Simulation summary

| Compound | Space group | Theory | εs |
|---|---|---|---|
| BaHgGeSe4 | Ama2, no. 40 | r²SCAN and r²SCAN+rVV10 | 13 |
| Bi2CoPdO6 | P2_1/c, no. 14 | r²SCAN+U and HSE06 | 36 |